Calculated properties

We ran r²SCAN+rVV10 on HoTmAg₂Te₄ in #35 and found that its m*_DOS (electrons) is 0.89 m_0, its 300 K effective density of conduction-band states N_C is 2.1e+19 cm^-3, its energy separation to the next conduction band is 0.07 eV, its hole effective mass m_p* is 0.43 m_0, its m_dh* is 0.42 m_0 and its effective density of states in the valence band at room temperature is 6.7e+18 cm^-3.
When C₁₈H₁₅Cl₃O₂ in #2 is calculated with r²SCAN+rVV10, the m*_DOS (electrons) is 6.5 m_0, the 300 K effective density of conduction-band states N_C is 4.1e+20 cm^-3, the energy separation to the next conduction band is 0.00 eV, the hole effective mass m_p* is 3.7 m_0, the m_dh* is 5.8 m_0 and the effective density of states in the valence band at room temperature is 3.5e+20 cm^-3.
We ran r2SCAN on Rb₄Mo₅O₁₅(SeO₃)₂·2H₂O in #5 and found that its m*_DOS (electrons) is 12 m_0, its 300 K effective density of conduction-band states N_C is 9.9e+20 cm^-3, its energy separation to the next conduction band is 0.06 eV, its hole effective mass m_p* is 27 m_0, its m_dh* is 11 m_0 and its effective density of states in the valence band at room temperature is 9.4e+20 cm^-3.
We ran r2SCAN on BaGeWO₆ in #163 and found that its m*_DOS (electrons) is 1.8 m_0, its 300 K effective density of conduction-band states N_C is 6.1e+19 cm^-3, its energy separation to the next conduction band is 0.00 eV, its hole effective mass m_p* is 2.1 m_0, its m_dh* is 1.9 m_0 and its effective density of states in the valence band at room temperature is 6.4e+19 cm^-3.
When Cd₂PaVO₆ in #146 is calculated with r2SCAN, the m*_DOS (electrons) is 0.53 m_0, the 300 K effective density of conduction-band states N_C is 9.7e+18 cm^-3, the energy offset of the next same-spin conduction band is 0.22 eV, the energy separation to the opposite-spin conduction band minimum is 0.14 eV, the hole effective mass m_p* is 3.7 m_0 and the m_dh* is 4.7 m_0.
When K₃Hg₂ZnF₉ in #164 is calculated with r2SCAN, the m*_DOS (electrons) is 0.44 m_0, the 300 K effective density of conduction-band states N_C is 7.3e+18 cm^-3, the energy separation to the next conduction band is 2.66 eV, the hole effective mass m_p* is 1.0 m_0, the m_dh* is 6.8 m_0 and the effective density of states in the valence band at room temperature is 4.5e+20 cm^-3.
We ran r2SCAN on BaLa₂Sc₂O₇ in #136 and found that its m*_DOS (electrons) is 1.2 m_0, its 300 K effective density of conduction-band states N_C is 3.3e+19 cm^-3, its energy separation to the next conduction band is 0.00 eV, its hole effective mass m_p* is 7.0 m_0, its m_dh* is 10 m_0 and its effective density of states in the valence band at room temperature is 7.9e+20 cm^-3.
When Rb₂PbNp₂Se₆ in #12 is calculated with r²SCAN+rVV10, the m*_DOS (electrons) is 17 m_0, the 300 K effective density of conduction-band states N_C is 1.8e+21 cm^-3, the energy offset of the next same-spin conduction band is 0.05 eV, the hole effective mass m_p* is 5.9 m_0, the m_dh* is 6.5 m_0 and the effective density of states in the valence band at room temperature is 4.1e+20 cm^-3.
We ran r2SCAN on Li₂CaPaF₈ in #82 and found that its m*_DOS (electrons) is 30 m_0, its 300 K effective density of conduction-band states N_C is 4.2e+21 cm^-3, its energy offset of the next same-spin conduction band is 0.09 eV, its energy separation to the opposite-spin conduction band minimum is 0.64 eV, its m_dh* is 37 m_0 and its effective density of states in the valence band at room temperature is 5.5e+21 cm^-3.
We ran r²SCAN+rVV10 on K2NpPu2S6 in C2/m and found that its m*_DOS (electrons) is 7.4 m_0, its 300 K effective density of conduction-band states N_C is 5.1e+20 cm^-3, its energy offset of the next same-spin conduction band is 0.04 eV, its hole effective mass m_p* is 47 m_0, its m_dh* is 19 m_0 and its effective density of states in the valence band at room temperature is 2e+21 cm^-3.
We ran r2SCAN on CsRbV₂O₆ in #15 and found that its m*_DOS (electrons) is 3.5 m_0, its 300 K effective density of conduction-band states N_C is 1.6e+20 cm^-3, its energy separation to the next conduction band is 0.06 eV, its hole effective mass m_p* is 16 m_0, its m_dh* is 14 m_0 and its effective density of states in the valence band at room temperature is 1.4e+21 cm^-3.
When C₁₂H₁₃IN₂O₄ in #4 is calculated with r²SCAN+rVV10, the m*_DOS (electrons) is 7.2 m_0, the 300 K effective density of conduction-band states N_C is 4.8e+20 cm^-3, the energy separation to the next conduction band is 0.00 eV, the hole effective mass m_p* is 3.2 m_0, the m_dh* is 5.8 m_0 and the effective density of states in the valence band at room temperature is 3.5e+20 cm^-3.
When TlCaIO₆ in #163 is calculated with r2SCAN, the m*_DOS (electrons) is 0.42 m_0, the 300 K effective density of conduction-band states N_C is 6.9e+18 cm^-3, the energy separation to the next conduction band is 0.92 eV, the hole effective mass m_p* is 9.3 m_0, the m_dh* is 12 m_0 and the effective density of states in the valence band at room temperature is 1.1e+21 cm^-3.
When ZnSnP₂O₇ in #2 is calculated with r2SCAN, the m*_DOS (electrons) is 5.4 m_0, the 300 K effective density of conduction-band states N_C is 3.1e+20 cm^-3, the energy separation to the next conduction band is 0.37 eV, the hole effective mass m_p* is 1.7 m_0, the m_dh* is 1.7 m_0 and the effective density of states in the valence band at room temperature is 5.7e+19 cm^-3.
We ran r²SCAN+rVV10 on RbMg₄AsP₂ in #123 and found that its m*_DOS (electrons) is 0.39 m_0, its 300 K effective density of conduction-band states N_C is 6e+18 cm^-3, its energy separation to the next conduction band is 1.26 eV, its hole effective mass m_p* is 1.0 m_0, its m_dh* is 2.7 m_0 and its effective density of states in the valence band at room temperature is 1.1e+20 cm^-3.
We ran r²SCAN+U+rVV10 on KNiRhBr₆ in #149 and found that its m*_DOS (electrons) is 7.1 m_0, its 300 K effective density of conduction-band states N_C is 4.7e+20 cm^-3, its energy offset of the next same-spin conduction band is 0.06 eV, its energy separation to the opposite-spin conduction band minimum is 0.03 eV, its hole effective mass m_p* is 7.5 m_0 and its m_dh* is 9.8 m_0.